With PBEsol, we obtain for LaHg3Al (I4mm) (+1% biaxial strain in the (001) plane) a density of states N(E) averaged over approximately EF ± 0.2 eV of 0.425 states/eV per atom, a strain-induced change in total energy of 1.205 meV per atom and a mean in-plane stress σ∥ (positive = tensile) of 0.838 GPa. Calculations on Ir1 Mo1 O5 (No. 38) (under 2 GPa) with r2SCAN yield a density of states N(E) averaged over approximately EF ± 0.2 eV of 0.242 states/eV per atom. With rMGGAC, we obtain for Au2 Mo1 (No. 191) a density of states N(E) averaged over approximately EF ± 0.2 eV of 0.806 states/eV per atom, an average electron speed at the Fermi level of 3.600 10⁵ m/s, a spin polarization around the Fermi energy of 65.22 % and a maximum local spin moment of 0.827 Bohr magnetons. With vdW-DF2, we obtain for Ni1 Sn1 (No. 191) a density of states N(E) averaged over approximately EF ± 0.2 eV of 0.799 states/eV per atom. With rev-vdW-DF2, we obtain for Au1 Ba2 Cu1 (No. 160) a density of states N(E) averaged over approximately EF ± 0.2 eV of 0.637 states/eV per atom and an average electron speed at the Fermi level of 3.761 10⁵ m/s. With PBEsol, we obtain for Ge1 Ni2 S4 (No. 121) a density of states N(E) averaged over approximately EF ± 0.2 eV of 0.717 states/eV per atom. With HSEsol, we obtain for Ir1 Sn2 (No. 225) (biaxial ε∥ = +0.8%, (001) plane) a density of states N(E) averaged over approximately EF ± 0.2 eV of 0.358 states/eV per atom and an average electron speed at the Fermi level of 8.746 10⁵ m/s. Calculations on rock-salt HfN (Fm-3m) (+0.8% uniaxial strain along [111]) with optB88-vdW yield a density of states N(E) averaged over approximately EF ± 0.2 eV of 0.309 states/eV per atom, an average electron speed at the Fermi level of 10.60 10⁵ m/s, a strain-induced change in total energy of 0.704 meV per atom and a σ (uniaxial, tension positive) of 2.452 GPa. Calculations on TiWNiSi3 (Amm2) with LDA yield a density of states N(E) averaged over approximately EF ± 0.2 eV of 0.517 states/eV per atom. Calculations on the (010) Al8 Cu1 Ru3 surface (No. 71) (8.3 Å thin film) with HSE06 yield a density of states N(E) averaged over approximately EF ± 0.2 eV of 0.138 states/eV per atom. Calculations on Ge1 Hf3 Si2 Ti3 (No. 189) with HSE06 yield a density of states N(E) averaged over approximately EF ± 0.2 eV of 0.364 states/eV per atom, an isotropic shear modulus μ (Hill approximation) of 98.63 GPa, a modulus of elasticity (Hill average) of 243.5 GPa, a C11 of 289.3 GPa, a C12 of 76.64 GPa and a C13 of 110.7 GPa. Calculations on MnCo2Sn4 (R-3m) with PBEsol yield a density of states N(E) averaged over approximately EF ± 0.2 eV of 0.400 states/eV per atom, an isotropic shear modulus μ (Hill approximation) of 50.97 GPa, a modulus of elasticity (Hill average) of 135.2 GPa, a C11 of 186.8 GPa, a C12 of 100.5 GPa and a C13 of 93.04 GPa. Calculations on C2 Nb1 Ta2 (No. 15) with PBEsol yield a density of states N(E) averaged over approximately EF ± 0.2 eV of 0.364 states/eV per atom, an isotropic shear modulus μ (Hill approximation) of 148.8 GPa, a modulus of elasticity (Hill average) of 374.5 GPa, a ν_VRH of 0.258, a longitudinal wave speed cL in a polycrystal of 6.047 km s⁻¹ and a polycrystalline shear wave velocity of 3.452 km s⁻¹. With r2SCAN, we obtain for BaAu2Ga2 (I4/mmm) a density of states N(E) averaged over approximately EF ± 0.2 eV of 0.531 states/eV per atom. Calculations on Ag2 Ir1 Mo2 Pt3 (No. 25) (cell parameters taken from Mo₂IrCo₂Pt₃) with r2SCAN yield a density of states N(E) averaged over approximately EF ± 0.2 eV of 0.790 states/eV per atom, an isotropic shear modulus μ (Hill approximation) of 106.7 GPa, a modulus of elasticity (Hill average) of 291.4 GPa, a ν_VRH of 0.366, a longitudinal wave speed cL in a polycrystal of 5.403 km s⁻¹ and a polycrystalline shear wave velocity of 2.486 km s⁻¹. With LDA, we obtain for La2 Mg1 Sc1 (No. 25) a density of states N(E) averaged over approximately EF ± 0.2 eV of 1.333 states/eV per atom and an average electron speed at the Fermi level of 2.210 10⁵ m/s. With r2SCAN+D3(BJ), we obtain for Pt3 S3 Se1 Te2 (No. 156) (biaxial ε∥ = +2.4%, (0001) plane) a density of states N(E) averaged over approximately EF ± 0.2 eV of 0.382 states/eV per atom, a strain-induced change in total energy of 12.65 meV per atom and a mean in-plane stress σ∥ (positive = tensile) of 4.155 GPa. With optB86b-vdW, we obtain for In3 Te4 (No. 166) a density of states N(E) averaged over approximately EF ± 0.2 eV of 0.212 states/eV per atom. With rev-vdW-DF2, we obtain for SrPt3Ga2 (P6/mmm) a density of states N(E) averaged over approximately EF ± 0.2 eV of 0.259 states/eV per atom, an isotropic shear modulus μ (Hill approximation) of 64.68 GPa, a modulus of elasticity (Hill average) of 167.0 GPa, a C11 of 214.2 GPa, a C12 of 73.10 GPa and a C13 of 92.28 GPa. With LDA, we obtain for P2 Sc1 Ti1 (No. 166) (under 15 GPa) a density of states N(E) averaged over approximately EF ± 0.2 eV of 0.467 states/eV per atom and an average electron speed at the Fermi level of 4.691 10⁵ m/s. Calculations on the (100) Ir1 Pt1 surface (No. 129) (5.5 Å thin film) with vdW-DF3-opt2 yield a density of states N(E) averaged over approximately EF ± 0.2 eV of 1.129 states/eV per atom. With r2SCAN, we obtain for Ta3Nb2CN4 (P-6m2) a density of states N(E) averaged over approximately EF ± 0.2 eV of 0.283 states/eV per atom. With WC, we obtain for Ir1 Mo3 (No. 223) (under 7.5 GPa) a density of states N(E) averaged over approximately EF ± 0.2 eV of 1.094 states/eV per atom. With rVV10, we obtain for Mn4 Ru1 Ta1 (No. 216) (biaxial ε∥ = +2%, (111) plane) a density of states N(E) averaged over approximately EF ± 0.2 eV of 1.113 states/eV per atom, a strain-induced change in total energy of 14.06 meV per atom and a mean in-plane stress σ∥ (positive = tensile) of 8.890 GPa. With HSE06, we obtain for Co3 Cu1 Pt3 (No. 8) a density of states N(E) averaged over approximately EF ± 0.2 eV of 0.309 states/eV per atom, a spin polarization around the Fermi energy of -19.60 % and a maximum local spin moment of 2.299 Bohr magnetons. Calculations on Cr1 Mn2 Re1 Ta2 (No. 12) with PBEsol yield a density of states N(E) averaged over approximately EF ± 0.2 eV of 1.292 states/eV per atom, a spin polarization around the Fermi energy of 1.04 %, an isotropic shear modulus μ (Hill approximation) of 89.78 GPa, a modulus of elasticity (Hill average) of 241.8 GPa, a maximum local spin moment of 0.982 Bohr magnetons and a ν_VRH of 0.347. Calculations on Si4 Ti3 Zr1 (No. 8) with r2SCAN+D3(BJ) yield a density of states N(E) averaged over approximately EF ± 0.2 eV of 0.353 states/eV per atom. With PBEsol, we obtain for Ga1 Mn7 (No. 139) a density of states N(E) averaged over approximately EF ± 0.2 eV of 1.339 states/eV per atom, a spin polarization around the Fermi energy of 35.29 %, an isotropic shear modulus μ (Hill approximation) of 83.68 GPa, a modulus of elasticity (Hill average) of 224.8 GPa, a C11 of 381.2 GPa and a C12 of 137.4 GPa. With HSE06, we obtain for As2 La2 Ni2 Si1 Sn1 (No. 99) a density of states N(E) averaged over approximately EF ± 0.2 eV of 0.451 states/eV per atom. Calculations on BaMn2SbAs (I4mm) with PBEsol+SOC (remark: not the ground state) yield a density of states N(E) averaged over approximately EF ± 0.2 eV of 0.694 states/eV per atom, a maximum local spin moment of 2.135 Bohr magnetons and a max. abs. orbital moment on a single atom of 0.033 Bohr magnetons. Calculations on Eu1 Mg1 Sb1 (No. 139) with HSE06 yield a density of states N(E) averaged over approximately EF ± 0.2 eV of 0.170 states/eV per atom, a spin polarization around the Fermi energy of 39.38 % and a maximum local spin moment of 6.715 Bohr magnetons. With LDA, we obtain for D019 Ti3Sn (P63/mmc) (+1.5% uniaxial strain along [0001], other dimensions held) (remark: doubtful: the average over energy may be far from the value at the Fermi level itself, and can even change the other way) a density of states N(E) averaged over approximately EF ± 0.2 eV of 1.164 states/eV per atom.